Calculated properties

We ran r2SCAN on Cu2BiLaO2Se2 [P4mm] and found that its E above hull is 8 meV/atom, its cohesive energy (E_coh) is 4.56 eV/atom, its ρ_calc is 7.78 g cm⁻³ and its E_form (SOC) is -1.410 eV/atom.
We ran r²SCAN+rVV10 on Cs3VS4 [Pnma] and found that its E above hull is 0.0 meV/atom, its cohesive energy (E_coh) is 3.90 eV/atom and its ρ_calc is 3.58 g cm⁻³.
We ran r2SCAN on CrCa3N4 [Pnma] and found that its E above hull is 61 meV/atom, its cohesive energy (E_coh) is 4.73 eV/atom and its ρ_calc is 3.50 g cm⁻³.
We ran r²SCAN+rVV10 on BTe [R-3m] and found that its E above hull is 130 meV/atom, its cohesive energy (E_coh) is 4.27 eV/atom, its ρ_calc is 5.54 g cm⁻³ and its E_form (SOC) is 0.141 eV/atom.
We ran r2SCAN on trirutile Ta2ZnO6 and found that its E above hull is 7 meV/atom, its cohesive energy (E_coh) is 6.61 eV/atom, its ρ_calc is 8.42 g cm⁻³ and its E_form (SOC) is -2.783 eV/atom.
When ZrY2O5 [Pnma] is calculated with r2SCAN, the E above hull is 30 meV/atom, the cohesive energy (E_coh) is 7.34 eV/atom and the ρ_calc is 6.15 g cm⁻³.
When Th2CdN2Se2 [P4_2/nmc] is calculated with r2SCAN, the E above hull is 17 meV/atom, the cohesive energy (E_coh) is 5.72 eV/atom, the ρ_calc is 8.14 g cm⁻³ and the E_form (SOC) is -1.771 eV/atom.
We ran r2SCAN on HgLa2O2S2 [P4_2/nmc] and found that its E above hull is 22 meV/atom, its cohesive energy (E_coh) is 5.36 eV/atom, its ρ_calc is 6.56 g cm⁻³ and its E_form (SOC) is -2.524 eV/atom.
We ran r²SCAN+U on MoLaSr2O6 [P2_1/c] and found that its E above hull is 47 meV/atom and its ρ_calc is 5.64 g cm⁻³.
We ran r²SCAN+U on WMn2MgO6 [P2_1/c] and found that its E above hull is 22 meV/atom and its ρ_calc is 6.41 g cm⁻³.
We ran r2SCAN on TiK3F8 [Cmcm] and found that its E above hull is 24 meV/atom, its cohesive energy (E_coh) is 4.33 eV/atom and its ρ_calc is 2.58 g cm⁻³.
We ran r²SCAN+rVV10 on Rb3SrCd2Cl9 [P-3m1] and found that its E above hull is 50 meV/atom, its cohesive energy (E_coh) is 3.33 eV/atom and its ρ_calc is 3.27 g cm⁻³.
When Cs2Pu(PO4)2 [P-3m1] is calculated with r²SCAN+U, the E above hull is 0.0 meV/atom and the ρ_calc is 4.40 g cm⁻³.
We ran r²SCAN+rVV10 on C18H34Ge4S2 [P-1] and found that its E above hull is 136 meV/atom, its cohesive energy (E_coh) is 4.22 eV/atom and its ρ_calc is 1.61 g cm⁻³.
We ran r²SCAN+rVV10 on Os2BaO8 [C2/m] and found that its E above hull is 56 meV/atom, its cohesive energy (E_coh) is 5.32 eV/atom, its ρ_calc is 6.30 g cm⁻³ and its E_form (SOC) is -1.482 eV/atom.
We ran r2SCAN on ZnKRbF4 [I4mm] and found that its E above hull is 4 meV/atom, its cohesive energy (E_coh) is 3.80 eV/atom and its ρ_calc is 3.94 g cm⁻³.